{"formula": "LiTl(NO3)2", "sg": "C2/c", "xc": "DFT-r2SCAN", "formation energy [eV/atom]": -0.79}
{"formula": "B1 C1 Fe2 Y1", "sg": "Cmcm", "xc": "DFT-r2SCAN", "formation energy [eV/atom]": -0.27}
{"formula": "Ce1 F6 Ni1 Tl1", "sg": "P-31c", "xc": "r2SCAN+U", "formation energy [eV/atom]": -3.06}
{"formula": "Ag1 Cd1 Cu1 S2 Si1 Te2", "sg": "C2", "xc": "DFT (LDA)", "remark": "doubtful: it includes the strain energy of another functional's geometry", "formation energy [eV/atom]": -0.27}
{"formula": "C2 F1 N1 O1 S1", "sg": "Pca21", "xc": "r2SCAN+D4", "formation energy [eV/atom]": -0.50}
{"formula": "C1 Hf1 N1 V1", "sg": "Pmn21", "xc": "PET-MAD-S 1.6 (machine-learned potential)", "formation energy [eV/atom]": -0.90}
{"formula": "Ba1 O10 Pa4", "sg": "R-3m", "xc": "DFT-r2SCAN", "formation energy [eV/atom]": -3.80}
{"formula": "Co1 Ge1 Mn2", "sg": "P4/mmm", "xc": "DFT-r2SCAN", "formation energy [eV/atom]": -0.19}
{"formula": "Cl2 O7 Pr2 Ta2", "sg": "C2/m", "xc": "DFT-r2SCAN", "formation energy [eV/atom]": -3.27}
{"formula": "Hf1 Mg2 Zr1", "sg": "P21/m", "xc": "DFT-r2SCAN", "formation energy [eV/atom]": 0.04}
{"formula": "Mn1 P1 Ta1", "sg": "P-62m", "xc": "DFT-r2SCAN", "formation energy [eV/atom]": -0.75}
{"formula": "Cs3 H1 O8 Se2", "sg": "P21/m", "xc": "DFT-r2SCAN", "formation energy [eV/atom]": -1.39}
{"formula": "W2CrSe4Te2", "sg": "P3m1", "xc": "r2SCAN+rVV10", "remark": "not the ground state; doubtful", "formation energy [eV/atom]": -0.39}
{"formula": "P2 Se1 Y3", "sg": "C2/m", "xc": "DFT-r2SCAN", "formation energy [eV/atom]": -2.01}
{"formula": "Na2Mn(SO4)2", "sg": "C2/c", "xc": "r2SCAN+U", "formation energy [eV/atom]": -1.96, "measured": "Na2Mn(SO4)2 (phase not stated): formation enthalpy = -585.5 kcal/mol (298 K)"}
{"formula": "HfZrAg", "sg": "I4mm", "xc": "PET-OMat-S (machine-learned potential)", "formation energy [eV/atom]": -0.13}
{"formula": "ZrPtSi", "sg": "Pnma", "xc": "rSCAN", "remark": "doubtful: it includes the strain energy of another functional's geometry", "formation energy [eV/atom]": -1.22}
{"formula": "Ag2 Au1 In1 Sn2", "sg": "P-4m2", "xc": "SevenNet-l3i5 (machine-learned potential)", "remark": "doubtful: it relaxed to a cell whose proportions differ from the given one's by over 8%", "formation energy [eV/atom]": 0.02}
{"formula": "Al1 B6 Mg3 O1", "sg": "R3m", "xc": "DFT-r2SCAN", "formation energy [eV/atom]": -0.66}
{"formula": "cubic Laves phase TiCr2", "xc": "RPA@r2SCAN", "formation energy [eV/atom]": -0.10}
{"formula": "Pt1 Ta2", "sg": "Fmmm", "xc": "DFT-r2SCAN", "formation energy [eV/atom]": -0.47}
{"formula": "Cu4 Hf1 Te4", "sg": "I-42m", "xc": "r2SCAN+rVV10", "formation energy [eV/atom]": -0.33}
{"formula": "Ge2 O1 Sc4", "sg": "I4/mmm", "xc": "DFT-PBEsol", "formation energy [eV/atom]": -1.46}
{"formula": "PuOs2Si2", "sg": "I4/mmm", "xc": "optB86b-vdW", "remark": "doubtful: it includes the strain energy of another functional's geometry", "formation energy [eV/atom]": -0.58}
{"formula": "Cd2 Mg1 Se1 Te2", "sg": "Imm2", "xc": "revTPSS", "remark": "doubtful: it includes the strain energy of another functional's geometry", "formation energy [eV/atom]": -0.63}
{"formula": "Lu2 Se3", "sg": "R-3c", "xc": "DFT-HSE06", "formation energy [eV/atom]": -2.04}
{"formula": "Cr1 Rh6 W1", "sg": "P4/mmm", "xc": "DFT-r2SCAN", "formation energy [eV/atom]": -0.21}
{"formula": "Ca1 Ge2 Rh1", "sg": "Immm", "xc": "DFT-r2SCAN", "formation energy [eV/atom]": -0.68}
{"formula": "Na2 P2 Pd1 Si1", "sg": "Ibam", "xc": "DFT-r2SCAN", "formation energy [eV/atom]": -0.48}
{"formula": "Ag4 Ba2 In3 Sn1", "sg": "P-4m2", "xc": "DFT-r2SCAN", "formation energy [eV/atom]": -0.36}
{"formula": "Cu3 Mg2 O6 Sb1", "sg": "R-3c", "xc": "DFT-r2SCAN", "formation energy [eV/atom]": -1.76}
{"formula": "Mo5B2P", "sg": "I4/mcm", "xc": "DFT-r2SCAN", "formation energy [eV/atom]": -0.44}